{"compound": "Sr8NiAg2", "space_group": "C2/m", "method": "r²SCAN+rVV10", "distance to the convex hull [meV/atom]": 77, "cohesive energy E_c [eV atom⁻¹]": 2.46, "electronic DOS g(E_F) [per eV per atom]": 0.60, "bare linear specific-heat coefficient γ_b [mJ/(mol K²)]": 15.5, "crystal density [g/cc]": 3.42}
{"compound": "tetragonal PtIr₃La₂As₄", "space_group": "P-4m2, tetragonal", "method": "r²SCAN", "distance to the convex hull [meV/atom]": 60, "cohesive energy E_c [eV atom⁻¹]": 5.56, "electronic DOS g(E_F) [per eV per atom]": 0.46, "bare linear specific-heat coefficient γ_b [mJ/(mol K²)]": 10.9, "crystal density [g/cc]": 11.79, "formation energy per atom including spin-orbit coupling [eV atom⁻¹]": -0.901}
{"compound": "Mn3Ni5", "space_group": "Cmmm", "method": "r²SCAN", "distance to the convex hull [meV/atom]": 29, "cohesive energy E_c [eV atom⁻¹]": 4.34, "electronic DOS g(E_F) [per eV per atom]": 0.62, "bare linear specific-heat coefficient γ_b [mJ/(mol K²)]": 11.68, "crystal density [g/cc]": 8.28}
{"compound": "orthorhombic Rh₄Sc₅Si₆", "space_group": "Immm, orthorhombic", "method": "r²SCAN", "distance to the convex hull [meV/atom]": 8, "cohesive energy E_c [eV atom⁻¹]": 5.73, "electronic DOS g(E_F) [per eV per atom]": 0.45, "bare linear specific-heat coefficient γ_b [mJ/(mol K²)]": 15.8, "crystal density [g/cc]": 5.45}
{"compound": "tetragonal Ir₂NbZrCa", "space_group": "I-4m2, tetragonal", "method": "r²SCAN", "distance to the convex hull [meV/atom]": 6, "cohesive energy E_c [eV atom⁻¹]": 6.36, "electronic DOS g(E_F) [per eV per atom]": 0.51, "bare linear specific-heat coefficient γ_b [mJ/(mol K²)]": 6.05, "crystal density [g/cc]": 9.43, "formation energy per atom including spin-orbit coupling [eV atom⁻¹]": -0.665}
{"compound": "tetragonal ordered Hf₀.₅Ti₀.₅Ir₂Zn", "space_group": "P4/mmm, tetragonal", "method": "r²SCAN", "distance to the convex hull [meV/atom]": 5, "cohesive energy E_c [eV atom⁻¹]": 6.11, "electronic DOS g(E_F) [per eV per atom]": 0.08, "bare linear specific-heat coefficient γ_b [mJ/(mol K²)]": 0.76, "crystal density [g/cc]": 15.87, "formation energy per atom including spin-orbit coupling [eV atom⁻¹]": -0.781}
{"compound": "Ho2Mo3Si4", "space_group": "P21/c", "method": "r²SCAN", "distance to the convex hull [meV/atom]": 6, "electronic DOS g(E_F) [per eV per atom]": 0.32, "bare linear specific-heat coefficient γ_b [mJ/(mol K²)]": 6.66, "crystal density [g/cc]": 8.13}
{"compound": "cubic CdRhGd₄", "space_group": "F-43m, cubic", "method": "r²SCAN", "distance to the convex hull [meV/atom]": 0.0, "cohesive energy E_c [eV atom⁻¹]": 4.23, "electronic DOS g(E_F) [per eV per atom]": 0.55, "bare linear specific-heat coefficient γ_b [mJ/(mol K²)]": 7.74, "crystal density [g/cc]": 8.69}